Computed values

[r2SCAN] Sc4Cu3Al [P4/mmm]: scandium 3d density of states at the Fermi energy per eV per scandium atom = 0.72, copper 3d density of states at the Fermi energy per eV per copper atom = 0.12, aluminum 3p density of states at the Fermi energy per eV per aluminum atom = 0.48
[r²SCAN+rVV10] Ca2Zn3Bi4 [Cmce]: calcium 3d density of states at the Fermi energy per eV per calcium atom = 0.16, zinc 3d density of states at the Fermi energy per eV per zinc atom = 0.012, bismuth 6s density of states at the Fermi energy per eV per bismuth atom = 0.012, bismuth 6p density of states at the Fermi energy per eV per bismuth atom = 0.55
[r2SCAN] MnTi3S6 [R-3]: manganese 3d density of states at the Fermi energy per eV per manganese atom = 0.20, titanium 3d density of states at the Fermi energy per eV per titanium atom = 1.19, sulfur 3p density of states at the Fermi energy per eV per sulfur atom = 0.080
[r2SCAN] V2FeGe [P2_1/m]: vanadium 3d density of states at the Fermi energy per eV per vanadium atom = 0.54, iron 3d density of states at the Fermi energy per eV per iron atom = 0.70, germanium 4s density of states at the Fermi energy per eV per germanium atom = 0.007, germanium 4p density of states at the Fermi energy per eV per germanium atom = 0.11
[r2SCAN] Ca2CuAl7 [P-4m2]: calcium 3d density of states at the Fermi energy per eV per calcium atom = 0.27, copper 3d density of states at the Fermi energy per eV per copper atom = 0.074, aluminum 3p density of states at the Fermi energy per eV per aluminum atom = 0.19
[r2SCAN] NiRhIrPd [P4mm]: nickel 3d density of states at the Fermi energy per eV per nickel atom = 0.96, rhodium 4d density of states at the Fermi energy per eV per rhodium atom = 1.10, iridium 5d density of states at the Fermi energy per eV per iridium atom = 1.03, palladium 4d density of states at the Fermi energy per eV per palladium atom = 0.66
[r2SCAN] YTa2Fe2 [I4/mmm]: yttrium 4d density of states at the Fermi energy per eV per yttrium atom = 0.32, tantalum 5d density of states at the Fermi energy per eV per tantalum atom = 0.36, iron 3d density of states at the Fermi energy per eV per iron atom = 0.43
[r2SCAN] Sc2TaAg [P4/mmm]: scandium 3d density of states at the Fermi energy per eV per scandium atom = 1.05, tantalum 5d density of states at the Fermi energy per eV per tantalum atom = 0.92, silver 4d density of states at the Fermi energy per eV per silver atom = 0.048
[r2SCAN] Sc8Rh2Al [Imm2]: scandium 3d density of states at the Fermi energy per eV per scandium atom = 0.71, rhodium 4d density of states at the Fermi energy per eV per rhodium atom = 0.23, aluminum 3p density of states at the Fermi energy per eV per aluminum atom = 0.22
[r2SCAN] TbB2C2 [P4/mbm]: terbium 5d density of states at the Fermi energy per eV per terbium atom = 0.51, boron 2p density of states at the Fermi energy per eV per boron atom = 0.096, carbon 2p density of states at the Fermi energy per eV per carbon atom = 0.065
[r2SCAN] Sr2ScPt7P3 [I-4m2]: strontium 4d density of states at the Fermi energy per eV per strontium atom = 0.16, scandium 3d density of states at the Fermi energy per eV per scandium atom = 0.12, platinum 5d density of states at the Fermi energy per eV per platinum atom = 0.30, phosphorus 3p density of states at the Fermi energy per eV per phosphorus atom = 0.30
[r2SCAN] Mn3Rh13 [Amm2]: manganese 3d density of states at the Fermi energy per eV per manganese atom = 0.55, rhodium 4d density of states at the Fermi energy per eV per rhodium atom = 1.26
[r2SCAN] Ba4LuIr3O12 [R-3m]: barium 5d density of states at the Fermi energy per eV per barium atom = 0.066, lutetium 5d density of states at the Fermi energy per eV per lutetium atom = 0.042, lutetium 4f density of states at the Fermi energy per eV per lutetium atom = 0.041, iridium 5d density of states at the Fermi energy per eV per iridium atom = 1.24, oxygen 2p density of states at the Fermi energy per eV per oxygen atom = 0.26
[r2SCAN] Rh3Cu5 [Cmmm]: rhodium 4d density of states at the Fermi energy per eV per rhodium atom = 1.41, copper 3d density of states at the Fermi energy per eV per copper atom = 0.30
[r2SCAN] Ni2In-type FeNiGe: iron 3d density of states at the Fermi energy per eV per iron atom = 0.74, nickel 3d density of states at the Fermi energy per eV per nickel atom = 0.40, germanium 4s density of states at the Fermi energy per eV per germanium atom = 0.017, germanium 4p density of states at the Fermi energy per eV per germanium atom = 0.16
[r2SCAN] Nb8W [I4/mmm]: niobium 4d density of states at the Fermi energy per eV per niobium atom = 1.09, tungsten 5d density of states at the Fermi energy per eV per tungsten atom = 0.82
[r2SCAN] Zn [R-3m]: zinc 3d density of states at the Fermi energy per eV per zinc atom = 0.004
[r2SCAN] La4Rh3Zn [Pmm2]: lanthanum 5d density of states at the Fermi energy per eV per lanthanum atom = 0.80, lanthanum 4f density of states at the Fermi energy per eV per lanthanum atom = 0.074, rhodium 4d density of states at the Fermi energy per eV per rhodium atom = 0.21, zinc 3d density of states at the Fermi energy per eV per zinc atom = 0.013
[r2SCAN] BaNiRh2 [R-3m]: barium 5d density of states at the Fermi energy per eV per barium atom = 0.068, nickel 3d density of states at the Fermi energy per eV per nickel atom = 1.37, rhodium 4d density of states at the Fermi energy per eV per rhodium atom = 0.74
[r2SCAN] La4CoGe2 [P2_1/m]: lanthanum 5d density of states at the Fermi energy per eV per lanthanum atom = 0.48, lanthanum 4f density of states at the Fermi energy per eV per lanthanum atom = 0.057, cobalt 3d density of states at the Fermi energy per eV per cobalt atom = 0.21, germanium 4s density of states at the Fermi energy per eV per germanium atom = 0.012, germanium 4p density of states at the Fermi energy per eV per germanium atom = 0.20
[r2SCAN] La2Pd6Ge3 [P-62m]: lanthanum 5d density of states at the Fermi energy per eV per lanthanum atom = 0.64, lanthanum 4f density of states at the Fermi energy per eV per lanthanum atom = 0.087, palladium 4d density of states at the Fermi energy per eV per palladium atom = 0.38, germanium 4s density of states at the Fermi energy per eV per germanium atom = 0.040, germanium 4p density of states at the Fermi energy per eV per germanium atom = 0.77
[r2SCAN] Ca3LaAg2 [Pmc2_1]: calcium 3d density of states at the Fermi energy per eV per calcium atom = 0.71, lanthanum 5d density of states at the Fermi energy per eV per lanthanum atom = 1.99, lanthanum 4f density of states at the Fermi energy per eV per lanthanum atom = 0.13, silver 4d density of states at the Fermi energy per eV per silver atom = 0.041
[r2SCAN] Na4AuTl [Fmmm]: gold 5d density of states at the Fermi energy per eV per gold atom = 0.036, thallium 6s density of states at the Fermi energy per eV per thallium atom = 0.047, thallium 6p density of states at the Fermi energy per eV per thallium atom = 0.98
[r2SCAN] Sr2LaIrO6 [R-3]: strontium 4d density of states at the Fermi energy per eV per strontium atom = 0.026, lanthanum 5d density of states at the Fermi energy per eV per lanthanum atom = 0.056, lanthanum 4f density of states at the Fermi energy per eV per lanthanum atom = 0.021, iridium 5d density of states at the Fermi energy per eV per iridium atom = 0.90, oxygen 2p density of states at the Fermi energy per eV per oxygen atom = 0.10